Computed values

* YScMg4 [F-43m, No. 216]: r2SCAN volume of the unit cell (Z = 4) 594.0 Å³
* Cu2AuGa [I-4m2]: r2SCAN unit cell volume (Z = 2) 110.5 Å³, volume per atom 13.81 Å³
* Na2Fe2OS2 [I4/mmm]: r2SCAN cell volume V (14 atoms) 225.1 Å³
* wurtzite GaN [P63mc]: PET-OMAD-S (machine-learned potential) cell volume 45.52 Å³, number of formula units Z 2
* Nb4InC2Se [P-6m2]: r2SCAN cell volume 122.3 Å³, number of formula units Z 1
* NaGaGeO4 [I-4, No. 82]: MACE-MPA-0 (machine-learned potential) cell volume V (Z = 2) 211.4 Å³, volume per atom 15.10 Å³
* HfVO4 [Pc, No. 7]: PBEsol unit cell volume (Z = 2) 125.1 Å³
* CdCl2-type NiCl2: PBE0 unit cell volume (hexagonal axes) 209.8 Å³, number of atoms in the cell 9
* Sc6Zr2O [C2/m, No. 12]: SevenNet-0 (machine-learned potential) (remark: doubtful: it relaxed to a cell whose proportions differ from the given one's by over 8%) conventional cell volume 387.6 Å³, number of atoms in the cell 18, volume per atom 21.53 Å³
* CuPt-ordered InAlP2: GFN1-xTB (tight binding) unit cell volume (hexagonal axes) 285.5 Å³, number of formula units Z 3
* Ti2Pd2AlSb [I-42d, No. 122]: r2SCAN volume of the conventional unit cell (24 atoms) 448.3 Å³
* CaZnAl2 [Cmcm, No. 63]: r2SCAN unit cell volume 314.6 Å³, number of formula units Z 4, volume per atom 19.66 Å³
* Li2SnPbSe3 [Cm, No. 8]: LDA conventional cell volume (Z = 2) 319.6 Å³
* TmIrPtB [P3_212, No. 153]: PBE unit cell volume 189.7 Å³, number of atoms in the cell 12, volume per atom 15.81 Å³
* AuAsO4 [C2/c, No. 15]: HSE06 unit cell volume (24 atoms) 383.3 Å³, volume per atom 15.97 Å³
* CaLaInSn [F-43m, No. 216]: HSE06 unit-cell volume (Z = 4) 475.5 Å³
* B2 TiAu [Pm-3m]: SCAN volume of the conventional unit cell 33.97 Å³, number of atoms in the cell 2
* TiNb4 [R-3m, No. 166]: r2SCAN unit cell volume (hexagonal axes) 267.3 Å³, number of formula units Z 3
* AuCrS2 [P-3m1, No. 164]: PBE unit cell volume (Z = 1) 69.34 Å³
* GaAs [P6_3/mmc, No. 194]: PBE cell volume V (Z = 2) 79.51 Å³
* antifluorite K2Se: LDA volume of the unit cell 415.5 Å³, number of formula units Z 4
* LaBi2Sn3O6Br3 [Cm, No. 8]: PBEsol cell volume (30 atoms) 574.9 Å³, volume per atom 19.16 Å³
* C14H10N8S2 [P-1, No. 2]: r²SCAN+rVV10 unit-cell volume 726.2 Å³, number of atoms in the cell 68
* Ti3NO2 [P-3m1, No. 164]: PBEsol volume of the unit cell (6 atoms) 56.73 Å³, volume per atom 9.455 Å³